Computed values

According to DFT-r2SCAN, LaSrO2Br (space group I4mm) has a cell volume V (10 atoms) of 227.4 Å³ and a volume per atom of 22.74 Å³. At the DFT-r2SCAN level, SrCu2Ga (space group Pmmn) shows a cell volume V (8 atoms) of 164.8 Å³. According to DFT-r2SCAN, Ba2AuP (space group R3m) has a cell volume V (hexagonal axes) of 442.5 Å³ and a number of atoms in the cell of 12. At the MACE-MPA-0 (machine-learned potential) level, ordered HgS0.6Se0.4 (space group R3m) shows a cell volume V (hexagonal axes) of 860.0 Å³ and a number of atoms in the cell of 30.